[SevenNet-l3i5 (machine-learned potential)] TiVO4 [Cmmm]: conventional cell volume = 126.0 Å³, number of formula units Z = 2, volume per atom = 10.50 Å³
[MACE-MPA-0 (machine-learned potential)] ZnAg4 [Immm]: conventional cell volume (10 atoms) = 173.8 Å³
[LAK] AlBNAs [R3m]: conventional cell volume (hexagonal axes, 12 atoms) = 151.5 Å³
[DFT (r2SCAN)] HfTa3C4 [R-3m]: conventional cell volume (hexagonal axes) = 273.8 Å³, number of atoms in the cell = 24
[DFT (r2SCAN)] BaCu2SnSe4 [Ama2]: conventional cell volume (Z = 4) = 854.4 Å³
[DFT (LDA)] zircon-type BiVO4: conventional cell volume (Z = 4) = 334.5 Å³, volume per atom = 13.94 Å³
[DFT (r2SCAN)] BeAl2Te3Se [P1]: conventional cell volume = 192.5 Å³, number of atoms in the cell = 7, volume per atom = 27.50 Å³
[DFT (r2SCAN)] CaLaGa4 [F-43m]: conventional cell volume (Z = 4) = 505.1 Å³
[r2SCAN+rVV10] VSe4 [C2/c]: conventional cell volume = 513.0 Å³, number of formula units Z = 4
[DFT (r2SCAN)] EuMg2Au2 [I4/mmm]: conventional cell volume = 227.5 Å³, number of atoms in the cell = 10
[DFT (r2SCAN)] NiAs2O6 [P-31m]: conventional cell volume (9 atoms) = 87.39 Å³, volume per atom = 9.710 Å³
[DFT (r2SCAN)] AlBiS [Cmc21]: conventional cell volume (12 atoms) = 331.7 Å³, volume per atom = 27.64 Å³